Compound	Symmetry	experimental value	Theory	Result
orthorhombic PuBrCl$_3$	No. 63	-	r²SCAN+rVV10	energy above hull 59 meV/atom; cohesive energy 3.78 eV/atom; density 4.75 g/cm³; formation energy with spin-orbit coupling -1.974 eV/atom
orthorhombic Cs$_2$P$_2$Se$_6$	No. 71	-	r²SCAN+rVV10	energy above hull 0.0 meV/atom; cohesive energy 3.16 eV/atom; density 4.13 g/cm³
orthorhombic RbCeBr$_3$	No. 62	-	r²SCAN+U	energy above hull 10 meV/atom; density 4.46 g/cm³
tetragonal KClF$_4$	No. 140	-	DFT (r2SCAN)	energy above hull 0.0 meV/atom; cohesive energy 2.49 eV/atom; density 2.50 g/cm³
orthorhombic BiMnS$_2$Cl	No. 62	-	DFT (r2SCAN)	energy above hull 0.0 meV/atom; cohesive energy 3.49 eV/atom; density 5.34 g/cm³; formation energy with spin-orbit coupling -0.881 eV/atom
cubic LaCrO₃	-	LaCrO3 (Pnma): density = 6.7 g/cm³	r²SCAN+U	energy above hull 40 meV/atom; density 6.82 g/cm³
monoclinic TlHg$_2$TcF$_6$	No. 11	-	r²SCAN+rVV10	energy above hull 67 meV/atom; cohesive energy 3.44 eV/atom; density 6.92 g/cm³; formation energy with spin-orbit coupling -1.834 eV/atom
orthorhombic Na$_2$TlCl$_3$	No. 26	-	r²SCAN+rVV10	energy above hull 59 meV/atom; cohesive energy 3.20 eV/atom; density 3.95 g/cm³; formation energy with spin-orbit coupling -1.748 eV/atom